Calculations on 4H-germanium carbide [P6₃mc, hexagonal] with GW (G0W0@r2SCAN) yield a calculated widest band gap in the vicinity of the Fermi level of 2.910 eV and a calculated HOMO-LUMO energy gap ΔEHL of 2.910 eV.

Calculations on substitutional carbon on the phosphorus site (C_P) in ZnSnPSb [I2₁2₁2₁, orthorhombic] (site fraction 1/8) with hybrid DFT (HSE06) yield a calculated widest band gap in the vicinity of the Fermi level of 0.266 eV and a calculated HOMO-LUMO energy gap ΔEHL of 0.000 eV.

Calculations on substitutional arsenic on the bismuth site (As_Bi) in Sr₂Ca₂SbBiO [I4mm, tetragonal] (site fraction 1/5) with optB88-vdW yield a calculated widest band gap in the vicinity of the Fermi level of 0.876 eV and a calculated HOMO-LUMO energy gap ΔEHL of 0.876 eV.

With mBJ, we obtain for SrGeN₂ [I4̄2d, tetragonal] a calculated widest band gap in the vicinity of the Fermi level of 3.839 eV and a calculated HOMO-LUMO energy gap ΔEHL of 3.839 eV.

Calculations on Zn substituting for Hg (site 3 of 3) in MgCd4Hg3S8 [P3m1] (1 in 9) with DFT (PBEsol) yield a calculated widest band gap in the vicinity of the Fermi level of 0.449 eV and a calculated HOMO-LUMO energy gap ΔEHL of 0.449 eV.

Calculations on chalcopyrite AgGaSe2 [I-42d] with evGW0@PBEsol yield a calculated widest band gap in the vicinity of the Fermi level of 1.058 eV and a calculated HOMO-LUMO energy gap ΔEHL of 1.058 eV. In experiments on AgGaSe2 (I-42d), the band gap is 1.8 eV (chalcopyrite, 298 K, direct).

With TM, we obtain for P substituting for O (site 2 of 2) in MgSeO3 [Pnma] (1 in 24) a calculated widest band gap in the vicinity of the Fermi level of 1.859 eV and a calculated HOMO-LUMO energy gap ΔEHL of 0.964 eV.

With hybrid DFT (HSE06), we obtain for In₇P₄As₃ [Cm, monoclinic] a calculated widest band gap in the vicinity of the Fermi level of 0.898 eV and a calculated HOMO-LUMO energy gap ΔEHL of 0.898 eV.

Calculations on substitutional beryllium on the indium site (Be_In) (site 2 of 2) in bixbyite diindium trioxide (site fraction 1/16) with PBEsol0 (remark: doubtful: the cell isn't fully relaxed) yield a calculated widest band gap in the vicinity of the Fermi level of 2.446 eV, a calculated HOMO-LUMO energy gap ΔEHL of 2.446 eV, a total spin magnetic moment of the cell of 1 Bohr magnetons and a max. atomic spin moment ms of 0.756 Bohr magnetons. When undoped In2O3 (cubic, Ia-3) is measured, the band gap is 2.8 eV.

Calculations on substitutional sulfur on the oxygen site (S_O) in TlSbO₃ [R3̄, rhombohedral] (site fraction 1/18) with hybrid DFT (HSE06) (remark: doubtful: it relaxed to a cell whose proportions differ from the given one's by over 8%) yield a calculated widest band gap in the vicinity of the Fermi level of 3.749 eV and a calculated HOMO-LUMO energy gap ΔEHL of 3.749 eV.

Calculations on substitutional copper on the magnesium site (Cu_Mg) (next to 1 S and 3 Se) in ordered Mg₀.₅Cd₀.₅S₀.₅Se₀.₅ [Cm, monoclinic] (site fraction 1/8) with DD-r2SCANH yield a calculated widest band gap in the vicinity of the Fermi level of 1.543 eV, a calculated HOMO-LUMO energy gap ΔEHL of 0.000 eV and a max. atomic spin moment ms of 0.383 Bohr magnetons.

With DFT (r2SCAN), we obtain for substitutional iodine on the tellurium site (I_Te) in CsAuCdTe₂ [C2/m, monoclinic] (site fraction 1/12) (remark: doubtful: the cells may differ in a second way, such as a distortion that only some of them made, so their differences needn't come from the stated change) a calculated widest band gap in the vicinity of the Fermi level of 1.616 eV.